Calculated properties

formula	space group	theory	volume [Å³/atom]
trigonal NbTi2HfN4	P3m1, no. 156	DFT-r2SCAN	10.3